formula & space group & method & remark & net moment m per formula unit [Bohr magnetons] \\
\hline
WMgN$_2$ & R3m, no. 160 & r²SCAN+rVV10 & - & 0.00 \\
MnBa$_2$TeO$_6$ & I4/mmm, no. 139 & r²SCAN & not the ground state & 5.0 \\
Tl$_4$Cd$_3$Mg$_7$ & R3, no. 146 & r²SCAN & - & 0.00 \\
Zr$_2$Sc$_3$N$_4$ & P$\bar{3}$m1, no. 164 & rev-vdW-DF2 & - & 0.00 \\
PtCaO$_3$ & Cmcm, no. 63 & PBE & - & 0.00 \\
Sc$_2$Hg$_3$S$_6$ & R$\bar{3}$, no. 148 & r²SCAN+rVV10 & - & 0.00 \\
Mn$_2$Mg$_{11}$O$_{13}$ & P$\bar{1}$, no. 2 & r²SCAN+U & - & 0.00 \\
fergusonite lanthanum niobate & C2/c, no. 15 & r²SCAN+rVV10 & - & 0.00 \\
PrBa$_2$SbO$_6$ & R$\bar{3}$, no. 148 & HSE12s & other calculations of this phase find no net moment & 2.0 \\
GaAuCa & Pnma, no. 62 & r²SCAN & - & 0.00 \\
hexagonal potassium antimonide & - & r²SCAN+rVV10 & - & 0.00 \\
CoHfSc & C2/m, no. 12 & r²SCAN & - & 0.00 \\
Ca2FeIn2O6 & C2/m & r²SCAN & - & 0.00 \\
orthorhombic sodium tantalate & Pnma, no. 62 & r²SCAN & - & 0.00 \\
GaZnCo$_6$Ge$_4$ & P6/mmm, no. 191 & AM05 & another spin order may be lower & 0.76 \\
PdAcGe$_3$ & I4mm, no. 107 & PBEsol & - & 0.00 \\
LaTiVN4 & P21/c & r²SCAN & - & 0.00 \\
SnCoMn$_2$ & F$\bar{4}$3m, no. 216 & r²SCAN & other calculations of this phase find no net moment & 8.22 \\
Li$_{53}$N$_{18}$H & P3m1, no. 156 & HSE06 & - & 0.00 \\
TiNbO4 & I-4m2 & HSE06 & - & 0.92 \\
Ti$_2$BeO$_5$ & Cmcm, no. 63 & r²SCAN & - & 0.00 \\
Ca(OH)$_2$·5H$_2$O & P1, no. 1 & r²SCAN & - & 0.00 \\
Mn$_{12}$NiCl$_{26}$ & P$\bar{3}$, no. 147 & r²SCAN+U & - & 58.00 \\
AlNaK$_4$S$_4$ & I222, no. 23 & HSE06 & - & 0.00 \\